At the DFT-r2SCAN level, In5IrLa in P4/mmm shows a n(La 5d) per atom summed over filled states of 2.5, an occupied La 5d band centre relative to EF of -2.42 eV, a n(La 4f) per atom summed over filled states of 0.2, an occupied La 4f band centre relative to EF of -1.26 eV, a n(Ir 5d) per atom summed over filled states of 8.1 and an occupied Ir 5d band centre relative to EF of -2.60 eV. According to AM05, 3R delafossite CuO2Y (+3% equibiaxial strain in (0001)) has a calculated Eg (direct) of 2.630 eV. At the DFT-HSE06 level, the As2O11Te3 (010) surface in P-1 (O termination above Te, a half layer of O and As, from the bulk band edges) shows a conduction band minimum below the vacuum level of 2.58 eV. According to r2SCAN+rVV10, AsNbO4 in P-1 has an elastic constant C24 of -0.2 GPa, an elastic constant C25 of -9.2 GPa, an elastic constant C26 of 21.2 GPa, an elastic constant C34 of -4.2 GPa, an elastic constant C35 of 4.3 GPa and an elastic constant C36 of 0.2 GPa. According to r2SCAN+rVV10 with HSE06 band edges, an Ag interstitial in AgIn5Se8 in P-42m (growth conditions giving the lowest defect formation energy) has a formation energy with the Fermi level at midgap of -0.22 eV. According to DFT-r2SCAN, CaGa in Pnma has a mass density of 3.49 g cm⁻³, an energy relative to the most stable decomposition products of 1 meV per atom, a cohesive energy Ec of 3.00 eV/atom and a DOS at the Fermi level of 0.55 per eV per atom. According to DFT-HSE06, the (110) surface of SnGe2Si in I-42d (ending in Ge over SnSi, from the bulk band edges) has a conduction band minimum below the vacuum level of 3.83 eV. According to DFT-HSE06, Fe3B in Pnma (+1.5% uniaxial strain along [001], other dimensions held) (remark: doubtful) has a strain energy per atom of 1.863 meV per atom and a longitudinal stress in uniaxial tension (+) or compression (−) of 2.672 GPa. According to DFT-PBEsol, MgSiO3 in Ibam (+2.25% shear strain between [001] and [010]) has a strain energy per atom of 1.016 meV per atom and a shear stress of 1.028 GPa. At the r2SCAN with HSE06 band edges level, an Y-for-Cd substitution in BeCd2O3 in Cmc2_1 (growth conditions giving the lowest defect formation energy) (remark: further charges may be stable) shows a formation energy (charge +1, Fermi level at VBM) of -1.93 eV and a formation energy (charge 0, Fermi level at VBM) of 0.19 eV. At the DFT-r2SCAN level, SrPbTeO6 in P312 shows a bulk elastic modulus of 91 GPa. At the r2SCAN+U level, F6NaPbV in P-31c shows a total magnetic moment per atom of 0.22 μB per atom.